At the HSE level, MgTi2O2(PO4)2 (P21/c, #14) shows a volume of the conventional unit cell (30 atoms) of 348.0 Å³.

At the LDA level, vacancy-ordered double perovskite rubidium hexabromotellurate(IV) (Fm-3m, #225) shows a cell volume V (36 atoms) of 1134 Å³.